Simulation summary

formula	symmetry	theory	formation energy relative to the convex hull [meV atom⁻¹]	cohesive energy [eV/atom]	DOS(EF) [per eV per atom]	band-structure Sommerfeld coefficient γ_band [mJ/(mol K²)]	mass per unit volume [g/cm3]	DFT+SOC formation energy [eV/atom]
Hf4Al11Si	Pmmm, No. 47	DFT (r2SCAN)	24	4.77	0.31	11.7	6.47	-0.413